First-principles data

Task: estimate the PET-OMat-S (machine-learned potential) result for Ca3SiSe (P3m1).
Answer: cell volume V 145.2 Å³ and number of atoms in the cell 5